DFT results

We ran r2SCAN, from the optical spectrum on MgPd$_{6}$Ga in No. 65 and found that its intraband plasma frequency is 4.55 eV.
We ran r2SCAN + SOC on CaRh$_{2}$O$_{4}$ in No. 227 (remark: The undoped crystal's own electrons and holes change the coefficient by 10 μV/K or more up to 10¹⁸ per cm³ at 900 K, and the second set's often at heavier doping and lower temperature too. Those values hang on the gap, and on giving electrons and holes the same relaxation time. r2SCAN usually makes a gap too narrow. HSE06 gives these bands a gap of 3.12 eV) and found that its undoped Seebeck coefficient at 900 K in the density-of-states scattering model is -836 uV/K.
When Y4BiAs2Te in P2/m is calculated with r2SCAN+rVV10, the partial DOS of Te 5p states at E$_{F}$ per eV and Te atom is 0.065.
We ran MACE-MPA-0 (machine-learned potential) on Ca$_{2}$LuSbO$_{6}$(11$\bar{2}$0) surface in No. 148 (11.4 Å thick film) and found that its surface energy is 1.17 J m⁻².
When Rb5ClF4 in C2/m is calculated with r2SCAN+rVV10, the electron m* at 20° relative to [101] is 0.46 m₀, the m$_{e}$* along [10$\bar{1}$] is 0.47 m₀ and the electron effective mass along b is 0.48 m₀.
When double perovskite NaLa$_{2}$TaO$_{6}$ is calculated with r2SCAN meta-GGA, the Fröhlich coupling constant α for electrons is 5.35, the electron polaron binding energy E$_{p}$ is 368 meV and the average energy of the polar longitudinal-optic modes is 64 meV.
When cubic ZnS(110)/Ga$_{2}$AsP(112) [zincblende (110)], fit 2 is calculated with r2SCAN+rVV10 with HSE06 band edges (remark: not checked against measurements), the hole barrier from the film into the substrate is -1.40 eV and the electron barrier from the substrate into the film is 0.25 eV.
When AlB12C2 in Cm (at 600 K) is calculated with r2SCAN meta-GGA, the lattice thermal conductivity κ$_{L}$ in the a direction is 16 W/(m K), the κ$_{L}$ along b is 18 W/(m K) and the κ$_{L}$,c is 16 W/(m K).
When Hf$_{3}$STe$_{5}$ in No. 156 is calculated with vdW-DF, the volume is 32.5 Å³/atom.
We ran DFT (PBEsol) on LaYGeSe in R3m (remark: without LO-TO splitting) and found that its ω$_{max}$(Γ) is 190 cm⁻¹.
When Mg$_{2}$ZnWN$_{4}$ in No. 121 is calculated with r2SCAN meta-GGA, the ratio of bulk to shear moduli (K/G) is 2.14, the longitudinal wave velocity is 6.28 km s⁻¹, the shear-wave speed c$_{s}$ is 3.37 km s⁻¹, the average sound velocity is 3.77 km s⁻¹, the Debye temperature θ$_{D}$ is 481 K and the glass limit of κ$_{lat}$ is 1.3 W/(m K).
We ran r2SCAN meta-GGA on V$_{2}$Pt$_{9}$Zn in No. 123 and found that its magnitude of the Zn quadrupole coupling constant is 2.74 MHz and its highest Zn NQR frequency is 0.822 MHz.
When YScPt2Sb2 in Pm is calculated with r2SCAN meta-GGA, the effective mass of holes at 10° to the a-axis is 0.29 m₀, the hole effective mass at 10° from the normal to the ab plane is 0.31 m₀ and the hole effective mass along the b axis is 0.32 m₀.
We ran r2SCAN meta-GGA on TiFeCuSn in No. 216 and found that its ε′(633 nm) is 8.2 and its imaginary part of the dielectric constant at a wavelength of 633 nm is 15.
We ran HSE06 hybrid DFT on a Cl–Sc defect pair ($\mathrm{Cl_{O}}$–$\mathrm{Sc_{Zr}}$) in monoclinic ZrO$_{2}$ (remark: the host may rearrange around Cl_O–Sc_Zr(+4)) and found that its magnetic moment (q = +4) is 0 Bohr magnetons.
We ran r2SCAN meta-GGA on Pd$_{3}$GaAs in No. 26 and found that its volume is 17.2 Å³/atom.